Calculated properties

MgTiV2N4 [P-3m1, trigonal] by r2SCAN meta-GGA => conventional cell volume 71.92 Å³, number of atoms in the cell 8